We ran r2SCAN meta-GGA on CuCrHfS4 (P2_1/m, monoclinic) and found that its occupied S 3p band centre relative to EF is -3.81 eV.
When HfTi3C2S2 (P3m1, trigonal) is calculated with r2SCAN meta-GGA, the occupied S 3p band centre relative to EF is -5.22 eV.
When PdSnSe4 (P2/m) is calculated with r2SCAN+rVV10, the occupied Se 4p band centre relative to EF is -3.12 eV.
When Y3BiS2 (P-3m1, trigonal) is calculated with r2SCAN meta-GGA, the occupied S 3p band centre relative to EF is -5.52 eV.
When YTe2S (Cmcm, orthorhombic) is calculated with r2SCAN+rVV10, the occupied S 3p band centre relative to EF is -3.31 eV.
When Bi3Te2Se (P-3m1, trigonal) is calculated with r2SCAN+rVV10, the occupied Te 5p band centre relative to EF is -2.92 eV, the electron occupation of the 4p subshell per selenium atom is 4.6 and the occupied Se 4p band centre relative to EF is -3.21 eV.
We ran r2SCAN meta-GGA on LaNiPdSbAs (P4/nmm) and found that its occupied Pd 4d band centre relative to EF is -3.16 eV, its electron occupation of the 5s subshell per antimony atom is 1.6, its occupied Sb 5s band centre relative to EF is -10.02 eV, its electron occupation of the 5p subshell per antimony atom is 3.4, its occupied Sb 5p band centre relative to EF is -4.07 eV and its electron occupation of the 4s subshell per arsenic atom is 1.6.
When LaMo6Se4S4 (P1, triclinic) is calculated with r2SCAN meta-GGA, the occupied Se 4p band centre relative to EF is -3.56 eV, the electron occupation of the 3p subshell per sulfur atom is 4.5 and the occupied S 3p band centre relative to EF is -3.82 eV.
We ran r2SCAN meta-GGA on La4SnCBi (Cmcm, orthorhombic) and found that its occupied Sn 5p band centre relative to EF is -1.61 eV, its electron occupation of the 2p subshell per carbon atom is 3.0, its occupied C 2p band centre relative to EF is -2.07 eV, its electron occupation of the 6s subshell per bismuth atom is 1.6, its occupied Bi 6s band centre relative to EF is -10.98 eV and its electron occupation of the 6p subshell per bismuth atom is 3.8.
We ran r2SCAN meta-GGA on PuZrAs2 (R-3m, rhombohedral) and found that its occupied As 4s band centre relative to EF is -11.25 eV, its electron occupation of the 4p subshell per arsenic atom is 3.6 and its occupied As 4p band centre relative to EF is -3.33 eV.
When Cu3SbSe4 (P-43m) is calculated with r2SCAN meta-GGA, the occupied Se 4p band centre relative to EF is -3.76 eV.
When Ag4SbSe4 (C2/m, monoclinic) is calculated with r2SCAN+rVV10, the occupied Se 4p band centre relative to EF is -3.07 eV.